- Heusler Ru2TiSn in Fm-3m: r2SCAN shear modulus 123 GPa, elastic modulus (E) 312 GPa
- CuIn2AsS2 in I-4m2: r2SCAN shear modulus 27 GPa, elastic modulus (E) 70 GPa
- L10 PtZn: r2SCAN shear modulus 72 GPa, elastic modulus (E) 193 GPa
- intermetallic Co4Ni16OsPt19 in I4, no. 79: r2SCAN shear modulus 97 GPa, elastic modulus (E) 256 GPa
- yttrium manganese ruthenium germanide YMnRuGe2 in I-4m2, no. 119: r2SCAN shear modulus 68.7 GPa, elastic modulus (E) 174 GPa, Poisson coefficient 0.27, density 7.45 g/cc, K 126 GPa, universal anisotropy index A^U 0.15
- triclinic rubidium niobate: r2SCAN shear modulus 22 GPa, elastic modulus (E) 56 GPa
- barium tungsten nitride BaWN3 in C2/m, no. 12: r2SCAN shear modulus 42.4 GPa, elastic modulus (E) 113 GPa, Poisson coefficient 0.33, density 7.14 g/cc, K 112 GPa, universal anisotropy index A^U 0.56
- Ag2BiMnS4 in Pmn21: r2SCAN shear modulus 8.2 GPa, elastic modulus (E) 23.1 GPa, Poisson coefficient 0.42, density 5.20 g/cc, K 42.0 GPa, universal anisotropy index A^U 0.79